Computed values

hybrid DFT (HSE06) gives Ca3Ti2O7 (Cmc21) (remark: the crystal is unstable) an energy given off in reacting with ice of 0.54 eV per molecule.